Computed values

With r2SCAN+rVV10, we obtain for InAlSb2 (indium aluminum antimonide) [#122] a calculated direct gap Eg^dir of 1.09 eV and a calculated band gap including spin-orbit coupling of 0.88 eV.
Calculations on CaAuSb [P63mc] (-1.2% uniaxial strain along [1-100]) with DFT (PBEsol) yield a lowest zone-centre optic mode frequency (negative when imaginary) of 51.29 cm^-1.
With DFT (r2SCAN), we obtain for Ag3O8C2 [#14] an E_f of -0.70 eV/atom.
Calculations on In2CdGeN4 [#121] (temperature: 600 K) with DFT (r2SCAN) yield a cutoff frequency for 50% of the phonon heat transport of 61 cm^-1 and a cutoff frequency for 90% of the phonon heat transport of 133 cm^-1.